{"formula": "Zn7Se6Te", "sg": "R3m", "xc": "GGA-PBEsol", "unit cell volume (hexagonal axes) [Å³]": 973.3, "number of atoms in the cell": 42}
{"formula": "ZrSiO4", "sg": "Cmmm", "xc": "LDA", "cell volume (Z = 2) [Å³]": 120.6}
{"formula": "MgS2", "sg": "Pa-3", "xc": "r²SCAN", "conventional cell volume (Z = 4) [Å³]": 227.9}
{"formula": "CuHg2AlS4", "sg": "I-42m", "xc": "HSE", "volume of the conventional unit cell [Å³]": 353.1, "number of formula units Z": 2, "volume per atom [Å³]": 22.07}
{"formula": "Ca3YPd4", "sg": "P4/mmm", "xc": "r²SCAN", "cell volume [Å³]": 172.9, "number of formula units Z": 1}
{"formula": "TaVB4", "sg": "P6/mmm", "xc": "PET-OMat-S (machine-learned potential)", "unit-cell volume [Å³]": 51.28, "number of formula units Z": 1}
{"formula": "hexagonal-diamond Ge", "sg": "P63/mmc", "xc": "LDA", "unit cell volume [Å³]": 90.98, "number of atoms in the cell": 4}
{"formula": "LaScO3", "sg": "R3c", "xc": "AM05", "volume of the conventional unit cell (hexagonal axes) [Å³]": 394.3, "number of atoms in the cell": 30, "volume per atom [Å³]": 13.14}
{"formula": "GaGeAsS", "sg": "P3m1", "xc": "r2SCAN+rVV10", "conventional cell volume [Å³]": 92.32, "number of atoms in the cell": 4, "volume per atom [Å³]": 23.08}
{"formula": "Ti3InB", "sg": "Pm-3m", "xc": "optB88-vdW", "unit cell volume [Å³]": 81.18, "number of atoms in the cell": 5, "volume per atom [Å³]": 16.24}
{"formula": "CeCuAl3", "sg": "Fmm2", "xc": "r²SCAN", "remark": "doubtful", "volume of the conventional unit cell [Å³]": 379.9, "number of formula units Z": 4, "volume per atom [Å³]": 19.00}
{"formula": "MoGe", "sg": "P2_13", "xc": "BEEF-vdW", "unit cell volume (Z = 4) [Å³]": 125.5}